First-principles data

[r2SCAN meta-GGA] La3Se2F2 [R-3m, rhombohedral]: net magnetic moment = 0.0 μB per atom
[r2SCAN meta-GGA] Fe2Co2Ni3Pt [Fmmm, orthorhombic]: net magnetic moment = 1.5 μB per atom
[r²SCAN+U] Mn3O(PO4)3 [P21/m]: net magnetic moment = 0.5 μB per atom
[HSE06 hybrid DFT] Tl2Pb4Mg3Ge4S16 [I-42d, tetragonal]: net magnetic moment = 0.0 μB per atom
[DFT (PBEsol)] Fe5Co2Pt2Ni [P4mm]: net magnetic moment = 1.8 μB per atom
[r2SCAN meta-GGA] Fe5Al8 [I-43m]: net magnetic moment = 0.0 μB per atom
[r2SCAN meta-GGA] Mn4Pd4Pt5 [I4/m, tetragonal]: net magnetic moment = 0.0 μB per atom
[r2SCAN meta-GGA] K3EuGe3O8(OH)2 [Pnma, orthorhombic]: net magnetic moment = 0.3 μB per atom
[r²SCAN+rVV10] Cs3CuCd2Cl9 [P-3m1, trigonal]: net magnetic moment = 0.1 μB per atom
[r2SCAN meta-GGA] Li3IrF7 [Cm]: net magnetic moment = 0.1 μB per atom
[r2SCAN meta-GGA] Bi2S [P-3m1, trigonal]: net magnetic moment = 0.0 μB per atom
[r2SCAN meta-GGA] CrSiPO [P4/nmm, tetragonal]: net magnetic moment = 0.0 μB per atom
[r2SCAN meta-GGA] Sc3MnPd12 [P4/mmm, tetragonal]: net magnetic moment = 0.3 μB per atom
[r2SCAN meta-GGA] ScGa [Cmcm, orthorhombic] (remark: the magnetic order is undecided): net magnetic moment = 0.1 μB per atom
[r2SCAN meta-GGA] SrCo2Ga [R-3m]: net magnetic moment = 0.0 μB per atom
[r2SCAN meta-GGA] Ca2LaRuO6 [P-1, triclinic] (remark: not the ground state): net magnetic moment = 0.3 μB per atom
[r2SCAN meta-GGA] VRuPt2 [P4/mmm]: net magnetic moment = 0.1 μB per atom
[r2SCAN meta-GGA] BaBiCuF7 [Pc, monoclinic] (remark: the magnetic order is undecided): net magnetic moment = 0.0 μB per atom
[r²SCAN+U] CaZn2MnF8 [I-4, tetragonal]: net magnetic moment = 0.4 μB per atom
[r²SCAN+rVV10] K2In2TeS3 [C2/c]: net magnetic moment = 0.0 μB per atom
[MS-B86bl] Co3CuIn4 [P3m1, trigonal]: net magnetic moment = 0.7 μB per atom
[r²SCANh] Al2CTe [I-42d, tetragonal]: net magnetic moment = 0.0 μB per atom
[vdW-DF-cx] Ca3CuON2 [P4/mmm]: net magnetic moment = 0.0 μB per atom
[v2-sregTM] Mn3FeAl4 [P4/mmm, tetragonal]: net magnetic moment = 0.8 μB per atom